With r²SCAN+rVV10, we obtain for Immm Nb3B4(001) on Fm-3m BaF2(110) (remark: this method failed a lab check: work of separation) a W$_{sep}$ of 0.83 J/m².
Calculations on a sheet of BiAsSe3 [R3m] (2 layers) with HISS yield a valence band maximum below the vacuum level of 6.05 eV.